[DFT (r2SCAN)] FeSi (P2_1/c): total moment μ_tot = 0.00 μB per formula unit
[DFT-PBEsol] FeCo3 (Pmmm) (remark: another spin order may be lower): magnetic moment per formula unit = 7.19 μB